Calculated properties

We ran PBEsol on elpasolite Rb$_2$KInF$_6$ and found that its cell volume V is 755.9 Å³, its number of formula units Z is 4 and its volume per atom is 18.90 Å³.
When CuCdSi$_3$As$_5$ (C2) is calculated with r2SCAN+rVV10, the cell volume V is 868.0 Å³, the number of atoms in the cell is 40 and the volume per atom is 21.70 Å³.
We ran r2SCAN on AlInB$_2$PAs$_3$ (Cm) and found that its cell volume V (16 atoms) is 297.1 Å³.
We ran r2SCAN on AcAuSbH (P3m1) and found that its cell volume V (4 atoms) is 90.04 Å³ and its volume per atom is 22.51 Å³.
When Zr4Au (I4/mmm) is calculated with EAM (force field), the cell volume V is 226.6 Å³, the number of formula units Z is 2 and the volume per atom is 22.66 Å³.
We ran PBEsol on BaSc$_2$ZrO$_6$ (P4/mmm) and found that its cell volume V (Z = 1) is 126.8 Å³.
When BaAc$_2$Pd$_2$Pt (Cmcm) is calculated with r2SCAN+rVV10, the cell volume V is 679.7 Å³, the number of formula units Z is 4 and the volume per atom is 28.32 Å³.
We ran r2SCAN on Ba2Nb3VO12 (P1) and found that its cell volume V is 245.3 Å³, its number of formula units Z is 1 and its volume per atom is 13.63 Å³.